compound & symmetry & method & result \\
\hline
Fr$_4$RbBr$_5$ & Immm & r2SCAN+rVV10 & unit cell volume 960.4 Å³; number of formula units Z 2; volume per atom 48.02 Å³ \\
calcium astatide & P$\bar{3}$m1 & PET-MAD-S 1.6+D3(BJ) (machine-learned potential) & volume of the conventional unit cell (3 atoms) 125.8 Å³ \\
ScTiZnAl & I$\bar{4}$m2 & r2SCAN & unit cell volume 138.5 Å³; number of formula units Z 2; volume per atom 17.31 Å³ \\
Pb$_5$SnS$_5$Se & Pm & PBEsol & volume of the conventional unit cell (Z = 1) 308.6 Å³ \\
GaAl$_2$ & P$\bar{3}$m1 & PBEsol & unit cell volume (Z = 1) 50.02 Å³; volume per atom 16.67 Å³ \\
In$_2$Ga$_2$AsSb$_3$ & R$\bar{3}$m & r2SCAN & conventional cell volume (hexagonal axes, 24 atoms) 591.2 Å³; volume per atom 24.63 Å³ \\
AgCuBr$_2$ & P3m1 & PBE & unit-cell volume (Z = 1) 107.9 Å³ \\
CrSnF$_7$ & Imma & r2SCAN+U+rVV10 & unit cell volume 518.0 Å³; number of formula units Z 4; volume per atom 14.39 Å³ \\